Compound; Symmetry; Method; m_L (most magnetic element) [μ_B]; Polycrystalline Poisson's ratio ν (Hill average); Polycrystalline P-wave velocity [km/s]; Isotropic aggregate V_S [km/s]; Debye temperature (elastic) [K]
Tl2LiMnH6; P-3m1; PBEsol; -0.008; 0.302; 2.228; 1.186; 174.4